Formula & Space group & Functional & Result \\
\hline
FeScZn$_4$ & F$\bar{4}$3m & r2SCAN with spin–orbit coupling & Sc orbital moment for magnetization along [110] 0.000 μB \\
Co$_2$ScTi & P4/mmm & r2SCAN with spin–orbit coupling & orbital moment μ$_L$ of Co for spins parallel to the c axis 0.040 μB; m$_L$(Co) with spins along the a direction 0.040 μB \\